Simulation summary

According to r2SCAN, MgZn2WO6 (R3) has a C11 of 281 GPa, a C12 of 120 GPa, a C13 of 91.4 GPa, a C33 of 249 GPa, a C44 of 69.6 GPa and a C14 of 7.0 GPa. At the r2SCAN level, Sc<sub>2</sub>TiRh<sub>3</sub> (Cmmm, orthorhombic) shows a C11 of 232 GPa, a C12 of 109 GPa, a C13 of 127 GPa, a C22 of 222 GPa, a C23 of 137 GPa and a C33 of 232 GPa. According to r2SCAN, CuMg<sub>4</sub>O<sub>5</sub> (C2/m, monoclinic) has a C11 of 334 GPa, a C12 of 111 GPa, a C13 of 58.9 GPa, a C22 of 319 GPa, a C23 of 104 GPa and a C33 of 278 GPa. At the r2SCAN+rVV10 level, C<sub>7</sub>H<sub>7</sub>Cl<sub>2</sub>NO<sub>2</sub>S (P-1, triclinic) shows a C45 of 0.9 GPa, a C46 of -0.8 GPa and a C56 of 0.4 GPa. At the r2SCAN level, Ba<sub>2</sub>NbO<sub>3</sub>N (Cmcm, orthorhombic) shows a C11 of 184 GPa, a C12 of 72.7 GPa, a C13 of 68.3 GPa, a C22 of 209 GPa, a C23 of 57.1 GPa and a C33 of 230 GPa. According to r2SCAN, NaLuPd<sub>6</sub>O<sub>8</sub> (Pm-3, cubic) has a C11 of 293 GPa, a C12 of 127 GPa and a C44 of 37.3 GPa. According to r2SCAN, Hf<sub>3</sub>TiSn<sub>2</sub>C<sub>2</sub> (P3m1, trigonal) has a C11 of 258 GPa, a C12 of 67.0 GPa, a C13 of 98.5 GPa, a C33 of 265 GPa, a C44 of 101 GPa and a C14 of 2.9 GPa. According to r2SCAN, Sc<sub>5</sub>ZrIn<sub>2</sub> (Pbam, orthorhombic) has a C44 of 57.6 GPa, a C55 of 59.7 GPa and a C66 of 28.0 GPa.